Calculated properties

Calculations on NbBeSi (niobium beryllium silicide) [P4/nmm, No. 129] with r²SCAN yield a volume of the unit cell (Z = 2) of 78.24 Å³. With r2SCAN+rVV10, we obtain for Tl2PdBr4 (thallium palladium bromide) [Pmma, No. 51] a cell volume V of 406.7 Å³, a number of atoms in the cell of 14 and a volume per atom of 29.05 Å³. With PBE+D3(BJ), we obtain for Na3Ba3BiP2 (sodium barium bismuth phosphide) [P-6, No. 174] a conventional cell volume of 274.3 Å³ and a number of formula units Z of 1. With GGA-PBE, we obtain for C15 CaNi2 a volume of the unit cell (Z = 8) of 373.5 Å³. Calculations on intermetallic SrZnPd4 [Cmmm, No. 65] with GGA-PBEsol yield a unit cell volume (12 atoms) of 213.4 Å³. With PET-OMat-S (machine-learned potential), we obtain for As1 Ca4 Ge1 [P4/mmm, No. 123] a unit cell volume of 180.0 Å³ and a number of atoms in the cell of 6. With r2SCAN+U, we obtain for Ti3O4 (titanium oxide) [I41md, No. 109] a cell volume V of 321.2 Å³, a number of atoms in the cell of 28 and a volume per atom of 11.47 Å³. With r2SCAN+rVV10, we obtain for As1 Sb1 Sn3 [R-3m, No. 166] a volume of the conventional unit cell (hexagonal axes) of 799.2 Å³, a number of formula units Z of 6 and a volume per atom of 26.64 Å³. With SevenNet-0 (machine-learned potential), we obtain for intermetallic MnRhNiIn [Pmmm, No. 47] a unit cell volume (Z = 1) of 59.88 Å³. With GGA-PBE, we obtain for Sn3Si5 (tin silicide) [P-43m, No. 215] a conventional cell volume of 206.4 Å³, a number of atoms in the cell of 8 and a volume per atom of 25.80 Å³. Calculations on intermetallic EuPd2Al [Pnma, No. 62] with r²SCAN yield a unit-cell volume of 311.2 Å³ and a number of formula units Z of 4. Calculations on scheelite-type BaMoO4 [I41/a, No. 88] with PET-OMat-S (machine-learned potential) yield a unit-cell volume (24 atoms) of 418.1 Å³. Calculations on ferroelectric LiNbO3 [R3c, No. 161] with RPBE yield a cell volume (hexagonal axes, Z = 6) of 337.9 Å³. Calculations on La1 Nb1 O8 Si2 [I-4m2, No. 119] with MACE-MPA-0 (machine-learned potential) yield a unit cell volume (24 atoms) of 294.0 Å³ and a volume per atom of 12.25 Å³. With r²SCAN, we obtain for intermetallic MgMo2Ir3 [P4/mmm, No. 123] a unit-cell volume of 89.04 Å³, a number of atoms in the cell of 6 and a volume per atom of 14.84 Å³. With PET-MAD-S 1.6 (machine-learned potential), we obtain for KSrCl3 (potassium strontium chloride) [P4/mbm, No. 127] a unit-cell volume of 332.1 Å³ and a number of formula units Z of 2.